{"compound": "K2Cr(CO3)(PO4)", "space_group": "P2_1/m", "method": "r2SCAN+U shifted to the HSE06 gap", "static index of refraction (electronic only)": 1.60, "ε_∞": 2.58, "n at 589 nm": 1.62, "long-wavelength refractive-index anisotropy": 0.097, "birefringence at 589 nm": 0.103, "Abbe value": 46}
{"compound": "Tl2ZrBr5F", "space_group": "I4mm", "method": "r2SCAN+rVV10 shifted to the HSE06 gap", "static index of refraction (electronic only)": 2.08, "ε_∞": 4.31, "n at 589 nm": 2.16, "long-wavelength refractive-index anisotropy": 0.028, "birefringence at 589 nm": 0.033, "Abbe value": 17}
{"compound": "Fr2PdSe2", "space_group": "Immm", "method": "r2SCAN+rVV10 shifted to the HSE06 gap", "static index of refraction (electronic only)": 2.45, "ε_∞": 5.99, "n at 589 nm": 2.75, "long-wavelength refractive-index anisotropy": 0.622, "birefringence at 589 nm": 1.000, "optical absorption edge at 1 μm⁻¹ (direct transitions only) [eV]": 2.50}
{"compound": "RbLiAg2Br4", "space_group": "I222", "method": "r2SCAN+rVV10 shifted to the HSE06 gap", "static index of refraction (electronic only)": 1.90, "ε_∞": 3.62, "n at 589 nm": 1.96, "long-wavelength refractive-index anisotropy": 0.116, "birefringence at 589 nm": 0.128, "optical absorption edge at 1 μm⁻¹ (direct transitions only) [eV]": 3.75}
{"compound": "Ag5PS4Br2", "space_group": "Amm2", "method": "r2SCAN shifted to the HSE06 gap", "static index of refraction (electronic only)": 2.38, "ε_∞": 5.68, "n at 589 nm": 2.52, "long-wavelength refractive-index anisotropy": 0.053, "birefringence at 589 nm": 0.083, "optical absorption edge at 1 μm⁻¹ (direct transitions only) [eV]": 2.82}
{"compound": "C11H20PPd", "space_group": "P-1", "method": "r2SCAN+rVV10 shifted to the HSE06 gap", "static index of refraction (electronic only)": 1.86, "ε_∞": 3.45, "n at 589 nm": 1.93, "long-wavelength refractive-index anisotropy": 0.235, "birefringence at 589 nm": 0.312, "Abbe value": 14}
{"compound": "K2LiAsF6", "space_group": "Fm-3m", "method": "r2SCAN shifted to the HSE06 gap", "static index of refraction (electronic only)": 1.59, "ε_∞": 2.54, "n at 589 nm": 1.61, "Abbe value": 40, "optical absorption edge at 1 μm⁻¹ (direct transitions only) [eV]": 6.30, "theoretical E_onset − E_g [eV]": 0.33}
{"compound": "Cs2NaMnO4", "space_group": "P2_1/m", "method": "r2SCAN+U shifted to the HSE06 gap", "static index of refraction (electronic only)": 1.81, "ε_∞": 3.27, "n at 589 nm": 1.85, "long-wavelength refractive-index anisotropy": 0.035, "birefringence at 589 nm": 0.040, "Abbe value": 23}
{"compound": "TiP2Se6", "space_group": "Fdd2", "method": "r2SCAN+rVV10 shifted to the HSE06 gap", "static index of refraction (electronic only)": 2.74, "ε_∞": 7.53, "n at 589 nm": 3.46, "long-wavelength refractive-index anisotropy": 0.356, "birefringence at 589 nm": 0.637, "optical absorption edge at 1 μm⁻¹ (direct transitions only) [eV]": 1.95}
{"compound": "Mn2O(PO4)", "space_group": "C2/c", "method": "r2SCAN+U shifted to the HSE06 gap", "static index of refraction (electronic only)": 1.96, "ε_∞": 3.85, "n at 589 nm": 2.57, "long-wavelength refractive-index anisotropy": 0.317, "birefringence at 589 nm": 1.338, "optical absorption edge at 1 μm⁻¹ (direct transitions only) [eV]": 2.10}
{"compound": "AgBi2ScS5", "space_group": "Cmc2_1", "method": "r2SCAN shifted to the HSE06 gap", "static index of refraction (electronic only)": 3.07, "ε_∞": 9.41, "n at 589 nm": 3.66, "long-wavelength refractive-index anisotropy": 0.339, "birefringence at 589 nm": 0.547, "optical absorption edge at 1 μm⁻¹ (direct transitions only) [eV]": 2.11}
{"compound": "Na2CeYO4", "space_group": "P2/m", "method": "r2SCAN+U shifted to the HSE06 gap", "static index of refraction (electronic only)": 1.84, "ε_∞": 3.37, "n at 589 nm": 1.87, "long-wavelength refractive-index anisotropy": 0.113, "birefringence at 589 nm": 0.129, "Abbe value": 26}
{"compound": "potassium iododichloride", "space_group": "P2_1/c", "method": "r2SCAN+rVV10 shifted to the HSE06 gap", "static index of refraction (electronic only)": 1.91, "ε_∞": 3.66, "n at 589 nm": 1.99, "long-wavelength refractive-index anisotropy": 0.127, "birefringence at 589 nm": 0.151, "Abbe value": 15}
{"compound": "SrYb(CN2)Br2", "space_group": "Cm", "method": "r2SCAN shifted to the HSE06 gap", "static index of refraction (electronic only)": 1.88, "ε_∞": 3.52, "n at 589 nm": 1.93, "long-wavelength refractive-index anisotropy": 0.218, "birefringence at 589 nm": 0.236, "Abbe value": 17}
{"compound": "NiP4O11", "space_group": "P21/c", "method": "r2SCAN+U shifted to the HSE06 gap", "static index of refraction (electronic only)": 1.58, "ε_∞": 2.50, "n at 589 nm": 1.59, "long-wavelength refractive-index anisotropy": 0.013, "birefringence at 589 nm": 0.013, "Abbe value": 75}
{"compound": "NaSc(SO4)2", "space_group": "C2/m", "observed": "NaSc(SO4)2 (β): refractive index 1.569 (single crystal, at 589 nm, greatest principal value)", "method": "r2SCAN shifted to the HSE06 gap", "static index of refraction (electronic only)": 1.61, "ε_∞": 2.59, "n at 589 nm": 1.62, "long-wavelength refractive-index anisotropy": 0.014, "birefringence at 589 nm": 0.014, "Abbe value": 60}
{"compound": "LaBiO3", "space_group": "R3c", "method": "r2SCAN shifted to the HSE06 gap + spin-orbit coupling", "static index of refraction (electronic only)": 2.25, "ε_∞": 5.07, "n at 589 nm": 2.35, "long-wavelength refractive-index anisotropy": 0.044, "birefringence at 589 nm": 0.057, "Abbe value": 17}
{"compound": "H2S·2HF", "space_group": "P1", "method": "r2SCAN+rVV10 shifted to the HSE06 gap", "static index of refraction (electronic only)": 1.46, "ε_∞": 2.14, "n at 589 nm": 1.48, "long-wavelength refractive-index anisotropy": 0.066, "birefringence at 589 nm": 0.069, "Abbe value": 53}
{"compound": "C14H14N2O5", "space_group": "P-1", "method": "r2SCAN+rVV10 shifted to the HSE06 gap", "static index of refraction (electronic only)": 1.78, "ε_∞": 3.17, "n at 589 nm": 1.84, "long-wavelength refractive-index anisotropy": 0.476, "birefringence at 589 nm": 0.555, "Abbe value": 17}
{"compound": "Rb2PbI2Br2", "space_group": "I4/mmm", "method": "r2SCAN+rVV10 shifted to the HSE06 gap", "static index of refraction (electronic only)": 1.97, "ε_∞": 3.88, "n at 589 nm": 2.11, "long-wavelength refractive-index anisotropy": 0.022, "birefringence at 589 nm": 0.021, "optical absorption edge at 1 μm⁻¹ (direct transitions only) [eV]": 2.64}
{"compound": "BaAg4S3", "space_group": "Cmcm", "method": "r2SCAN shifted to the HSE06 gap", "static index of refraction (electronic only)": 2.77, "ε_∞": 7.67, "n at 589 nm": 2.95, "long-wavelength refractive-index anisotropy": 0.139, "birefringence at 589 nm": 0.273, "optical absorption edge at 1 μm⁻¹ (direct transitions only) [eV]": 1.15}
{"compound": "MgPtCm2O6", "space_group": "P2_1/c", "method": "r2SCAN shifted to the HSE06 gap", "static index of refraction (electronic only)": 2.24, "ε_∞": 5.02, "n at 589 nm": 2.30, "long-wavelength refractive-index anisotropy": 0.034, "birefringence at 589 nm": 0.038, "Abbe value": 27}
{"compound": "Cs6Po2Se", "space_group": "Immm", "method": "r2SCAN+rVV10 shifted to the HSE06 gap", "static index of refraction (electronic only)": 1.96, "ε_∞": 3.83, "n at 589 nm": 2.11, "long-wavelength refractive-index anisotropy": 0.005, "birefringence at 589 nm": 0.004, "optical absorption edge at 1 μm⁻¹ (direct transitions only) [eV]": 2.74}
{"compound": "HgC4N2H4Br2", "space_group": "Imma", "method": "r2SCAN+rVV10 shifted to the HSE06 gap", "static index of refraction (electronic only)": 1.96, "ε_∞": 3.84, "n at 589 nm": 2.03, "long-wavelength refractive-index anisotropy": 0.223, "birefringence at 589 nm": 0.247, "Abbe value": 17}